Simulation summary

crystal	symmetry	functional	result
NbMo3S7Se	P3m1	PBE+D3(BJ)	unit cell volume (Z = 1) 213.9 Å³
Ag2CdGeTe2Se2	C2	PBE0	unit cell volume 469.5 Å³; number of atoms in the cell 16
Cd2In2O5	Ima2	r2SCAN meta-GGA	unit cell volume 493.6 Å³; number of formula units Z 4
TaNb3P4O4	Cm	DFT (PBEsol)	unit cell volume 442.3 Å³; number of formula units Z 2
PbTi2SnW2O12	Pc	r2SCAN meta-GGA	unit cell volume (36 atoms) 444.2 Å³
B2 TiCo	Pm-3m	r2SCAN meta-GGA	unit cell volume 26.68 Å³; number of formula units Z 1
MgHg2S3	I-4m2	DFT (PBEsol)	unit cell volume (12 atoms) 293.4 Å³
zinc-blende GaBi	-	DFT (PBEsol)	unit cell volume (8 atoms) 253.3 Å³
Hf2ZrAlC4	Pmmm	PET-OMAD-S (machine-learned potential)	unit cell volume (Z = 1) 95.02 Å³
BaCuIn	P-6m2	HSE06 hybrid DFT	unit cell volume (Z = 1) 91.61 Å³; volume per atom 30.54 Å³
sylvanite (AgAuTe4)	-	revTPSS	unit cell volume (Z = 2) 332.4 Å³
Y4HfN5	P-3m1	r2SCAN meta-GGA	unit cell volume 418.5 Å³; number of formula units Z 3; volume per atom 13.95 Å³
CdCl2	Pnnm	PET-OMAD-S (machine-learned potential)	unit cell volume 146.5 Å³; number of formula units Z 2; volume per atom 24.42 Å³
CdHg2Zn2Te5	I-4m2	MACE-MPA-0 (machine-learned potential)	unit cell volume 678.8 Å³; number of atoms in the cell 20; volume per atom 33.94 Å³
La3C	R-3m	OFR2	unit cell volume (hexagonal axes, 12 atoms) 353.8 Å³
AgPd4Sn	F-43m	DFT (PBEsol)	unit cell volume 402.0 Å³; number of formula units Z 4; volume per atom 16.75 Å³
ZrV2O7	Pa-3	r2SCAN+U	unit cell volume (Z = 4) 708.8 Å³
Sn3As2Te6	R-3m	r2SCAN+rVV10	unit cell volume (hexagonal axes, Z = 3) 987.7 Å³
ZrAl3	R-3m	r2SCAN meta-GGA	unit cell volume (hexagonal axes, Z = 3) 204.2 Å³; volume per atom 17.02 Å³
Cu6MnHfSb6F42	P-1	r2SCAN meta-GGA	unit cell volume 801.4 Å³; number of formula units Z 1
pyrite-type OsSe2	-	revPBE+D3	unit cell volume 208.6 Å³; number of atoms in the cell 12
YScInN3	P4/nmm	r2SCAN+rVV10	unit cell volume (Z = 2) 154.6 Å³
CaLaCoPtO6	Pc	r2SCAN meta-GGA	unit cell volume (Z = 2) 230.0 Å³; volume per atom 11.50 Å³
MgCuSe2	P-6m2	DFT (PBEsol)	unit cell volume (Z = 1) 86.73 Å³; volume per atom 21.68 Å³
TlIn3Te3	Pnnm	r2SCAN+rVV10	unit cell volume 913.1 Å³; number of formula units Z 4
CsRbOsO4	C2	TM	unit cell volume 1084 Å³; number of formula units Z 6
SrYZn4	Immm	r2SCAN+SOC	unit cell volume 265.6 Å³; number of atoms in the cell 12; volume per atom 22.13 Å³
CrMoN2	P-3m1	r2SCAN meta-GGA	unit cell volume (4 atoms) 36.31 Å³; volume per atom 9.078 Å³
MgZnSe2	P3m1	DFT (PBEsol)	unit cell volume (4 atoms) 96.76 Å³
La2Pd3CuSn4	P-4m2	r2SCAN meta-GGA	unit cell volume (10 atoms) 224.6 Å³
MgZnHf2N4	R3m	r2SCAN meta-GGA	unit cell volume (hexagonal axes, 24 atoms) 280.8 Å³; volume per atom 11.70 Å³
CoPd	P-6m2	EAM (force field)	unit cell volume 26.38 Å³; number of atoms in the cell 2